Calculations on monoclinic MgPd3Sb (space group P2/m, #10) with r2SCAN yield an absorptive part of the interband relative permittivity at 0.5 eV of 48, an absorptive part of the interband relative permittivity at 0.75 eV of 36, an absorptive part of the interband relative permittivity at 1 eV of 37, an absorptive part of the interband relative permittivity at 1.25 eV of 33, an absorptive part of the interband relative permittivity at 1.5 eV of 26 and an absorptive part of the interband relative permittivity at 2 eV of 17.
Calculations on orthorhombic BaSrSnS4 (space group Ama2, #40) with MACE-MPA-0 (machine-learned potential) yield a mean atomic volume of 29.5 A^3/atom.
Calculations on CuPt-ordered In2SbAs with r2SCAN+rVV10 yield an incompressibility of 51 GPa.
Calculations on As substituting for O (2-fold site) in PdHgRh2O6 (space group Cmmm) (1 in 18) with r2SCAN yield an energy of substitution of 2.59 eV.
With r2SCAN, we obtain for rhombohedral Zr5Ga2C3 (space group R-3m, #166) a mean Bader charge on zirconium atoms of 1.73 e, a mean Bader charge on gallium atoms of -1.10 e and a mean Bader charge on carbon atoms of -2.15 e.
Calculations on CoAsO4 (space group Imma) with r2SCAN+U yield an electron occupation of the 3d subshell per cobalt atom of 7.2, a centroid of the occupied Co 3d PDOS (E_VBM = 0) of -1.82 eV, an electron occupation of the 4s subshell per arsenic atom of 0.7, a centroid of the occupied As 4s PDOS (E_VBM = 0) of -9.58 eV, an electron occupation of the 4p subshell per arsenic atom of 1.2 and a centroid of the occupied As 4p PDOS (E_VBM = 0) of -5.80 eV.
Calculations on orthorhombic Zr2TaRu3 (space group Cmmm, #65) with r2SCAN yield an electronic density of states N(EF) with SO coupling of 0.54 per eV per atom and a cohesive energy Ec including the spin-orbit interaction of 6.76 eV/atom.
With MACE-MPA-0 (machine-learned potential), we obtain for monoclinic Zn2Ge2Sb3As (space group C2, #5) a mean atomic volume of 27.8 A^3/atom.
Calculations on rhombohedral HgP2 (space group R3m, #160) with HSE06 with spin–orbit coupling yield an undoped electrical conductivity over relaxation time at 600 K of 0.061 ×10¹⁸ per Ω m s and an undoped electrical conductivity over relaxation time at 900 K of 0.90 ×10¹⁸ per Ω m s.
Calculations on tetragonal Ti3Ru2Cu (space group P4/mmm, #123) (uniaxially strained by +1.6% along [001]) with PBEsol yield a near-Fermi-level density of states (DOS, window half-width ≈ 0.2 eV) of 0.698 states/eV per atom, a strain-induced change in total energy of 1.569 meV per atom and a σ (uniaxial, tension positive) of 2.590 GPa.
Calculations on the Y_{Mo} defect in triclinic Y2MoO3(SeO3)3 (space group P-1, #2) with r2SCAN with HSE06 band edges (remark: further charges may be stable) yield a charge-state transition level (-1/+2) referenced to the VBM of 1.61 eV, a charge-state transition level (-1/+2) under the CBM of 2.57 eV, a charge-state transition level (-3/-1) referenced to the VBM of 2.85 eV and a charge-state transition level (-3/-1) under the CBM of 1.33 eV.
Calculations on CuCd2InS4 (space group Cm) with HSE06 yield a strong-absorption edge at α = 10 × 10⁴ cm⁻¹ of 3.177 eV, a reflectance (589 nm) of 19.41 %, a refractive index at 589 nm of 2.541, an absorption index k at 589 nm of 0.272, a refractive index at 193 nm of 2.627 and an absorption index k at 193 nm of 1.556.
With r2SCAN+rVV10 with HSE06 band edges, we obtain for P4bm Ba2TiSi2O8(100) on Pnma SrCaSi(100) a valence-band offset (Ba2TiSi2O8 minus SrCaSi) of -4.96 eV and a conduction-band offset (Ba2TiSi2O8 minus SrCaSi) of 0.06 eV.
With r2SCAN, we obtain for monoclinic Ca2Rh2GaSn3 (space group Cm, #8) a C44 of 66.9 GPa, a C55 of 41.9 GPa, a C66 of 32.0 GPa, a C15 of -2.5 GPa, a C25 of 0.2 GPa and a C35 of -1.9 GPa.
Calculations on monoclinic CsTlSiTe2S (space group C2/m, #12) with r2SCAN+rVV10 yield an energy above the convex hull of 7 meV per atom, a cohesive energy Ec of 3.40 eV/atom, a ρ of 5.03 g/cc and a formation energy per atom including spin-orbit coupling of -0.708 eV/atom.
With HSE06, we obtain for orthorhombic Ag3Cr2O8 (space group Cmce, #64) a calculated bandgap of 0.00 eV.